crystal & space group & method & remark & result \\
\hline
TiV2 & Fd-3m & DFT (r2SCAN) & - & volume of the conventional unit cell 356.9 Å³; number of formula units Z 8 \\
Pa1 Te3 & P2$_1$/m & r2SCAN+rVV10 & - & volume of the conventional unit cell 259.6 Å³; number of atoms in the cell 8; volume per atom 32.45 Å³ \\
Rh1 Si1 Sr1 & P4/nmm & hybrid DFT (HSE06) & - & volume of the conventional unit cell 146.5 Å³; number of formula units Z 2 \\
Al1 Br4 Tl1 & Pnna & r2SCAN+rVV10 & - & volume of the conventional unit cell (Z = 4) 788.6 Å³ \\
Al1 Cu1 Hg2 S3 Te1 & P1 & MACE-MPA-0 (machine-learned potential) & - & volume of the conventional unit cell 199.6 Å³; number of atoms in the cell 8 \\
K1 Mo1 Rb2 Se4 & I$\bar{4}$2m & DFT (PBEsol) & - & volume of the conventional unit cell (16 atoms) 526.6 Å³ \\
Ta3 W1 & Immm & DFT (r2SCAN) & - & volume of the conventional unit cell 139.5 Å³; number of formula units Z 2; volume per atom 17.44 Å³ \\
Ag2 Mg1 Zn1 & P4/mmm & PET-OMat-S (machine-learned potential) & - & volume of the conventional unit cell (4 atoms) 69.15 Å³ \\
Al3 Si2 Y2 & C2/m & mBEEF & - & volume of the conventional unit cell (14 atoms) 264.1 Å³ \\
CaNbVO6 & Cm & PET-MAD-S 1.6+D3(BJ) (machine-learned potential) & doubtful: the cells may differ in a second way, such as a distortion that only some of them made, so their differences needn't come from the stated change & volume of the conventional unit cell (Z = 2) 230.1 Å³; volume per atom 12.78 Å³ \\
B6 Bi5 Cs4 Sb6 & R3 & hybrid DFT (HSE06) & - & volume of the conventional unit cell (hexagonal axes, Z = 6) 4578 Å³; volume per atom 36.33 Å³ \\
Al1 O4 P1 & P$\bar{4}$2$_1$m & CHGNet 0.3.0 (machine-learned potential) & - & volume of the conventional unit cell 98.52 Å³; number of atoms in the cell 12 \\
Co1 Ni5 Pt1 Ru1 & P4/mmm & DFT (PBEsol) & - & volume of the conventional unit cell 91.28 Å³; number of atoms in the cell 8 \\
CdB2SiO6 & R-3 & SCAN+rVV10 & - & volume of the conventional unit cell (hexagonal axes) 271.6 Å³; number of formula units Z 3 \\
Hg1 In2 Se3 Te1 & Cm & DFT (r2SCAN) & - & volume of the conventional unit cell (14 atoms) 436.5 Å³ \\
Co4 Fe3 Mn2 & I4/mmm & DFT (r2SCAN) & - & volume of the conventional unit cell (Z = 2) 212.4 Å³; volume per atom 11.80 Å³ \\
Si3 Ta2 V3 & Ibam & DFT (PBE) & - & volume of the conventional unit cell (32 atoms) 457.9 Å³ \\
As1 Ir1 Te1 & P2$_1$3 & r2SCAN+rVV10 & - & volume of the conventional unit cell 236.5 Å³; number of atoms in the cell 12 \\
Co1 In1 Ru1 Ta1 & P4mm & PET-OMat-S (machine-learned potential) & - & volume of the conventional unit cell (Z = 1) 62.99 Å³ \\
Tl2SnCl6 & I4/mmm & PET-OMat-S (machine-learned potential) & - & volume of the conventional unit cell (18 atoms) 540.8 Å³ \\
C$_{12}$H$_{10}$Hg & P2$_1$/c & r2SCAN+rVV10 & - & volume of the conventional unit cell (46 atoms) 454.9 Å³ \\
B1 In1 P2 & P$\bar{4}$m2 & SevenNet-0 (machine-learned potential) & - & volume of the conventional unit cell (4 atoms) 70.59 Å³; volume per atom 17.65 Å³ \\
CaCuPtO4 & C2/c & DFT (r2SCAN) & - & volume of the conventional unit cell 331.0 Å³; number of atoms in the cell 28 \\
Nb1 P1 Si1 & P4/nmm & vdW-DF-C09 & - & volume of the conventional unit cell (6 atoms) 90.60 Å³; volume per atom 15.10 Å³ \\